Crystal  Symmetry  Theory  Result
Ca2ScCu9  C2/m  r2SCAN  unit cell volume (24 atoms) 364.5 Å³
ZrTe5  Cmcm, orthorhombic  r2SCAN+D3(BJ)  unit cell volume (Z = 4) 809.8 Å³
WTi  Pm-3m, cubic  r2SCAN  unit cell volume 31.70 Å³; number of formula units Z 1
SnTa  P6/mmm, hexagonal  PET-OMat-S (machine-learned potential)  unit cell volume (Z = 3) 140.4 Å³; volume per atom 23.40 Å³
SnS2  I-42d, tetragonal  PBEsol  unit cell volume (12 atoms) 330.4 Å³
orthorhombic Bi2Se3  -  r2SCAN+D4  unit cell volume 575.2 Å³; number of formula units Z 4
2H-Co7La2  -  r2SCAN  unit cell volume 554.4 Å³; number of atoms in the cell 36
La2Th3  R-3m  r2SCAN+rVV10  unit cell volume (hexagonal axes) 491.4 Å³; number of formula units Z 3
Sc3Se2S2  C2/m, monoclinic  SevenNet-l3i5 (machine-learned potential)  unit cell volume (Z = 2) 302.4 Å³
La2MnFeO6  Fm-3m  PET-OMat-S (machine-learned potential)  unit cell volume 484.3 Å³; number of formula units Z 4
AlNbN2  P3m1, trigonal  PBEsol  unit cell volume (4 atoms) 47.46 Å³
SnNi6Sb  Pmmn, orthorhombic  r2SCAN  unit cell volume 200.6 Å³; number of atoms in the cell 16
NpIn3Na4S8  R-3m, rhombohedral  r2SCAN  unit cell volume (hexagonal axes) 1049 Å³; number of formula units Z 3
Hg2Cd2SnSe5  I-4m2, tetragonal  r2SCAN+SOC  unit cell volume (Z = 2) 614.0 Å³
Hf3Cr2C2N3  I4mm  PBEsol  unit cell volume 213.9 Å³; number of formula units Z 2
RuNb11  Immm, orthorhombic  SOGGA  unit cell volume 405.9 Å³; number of formula units Z 2; volume per atom 16.91 Å³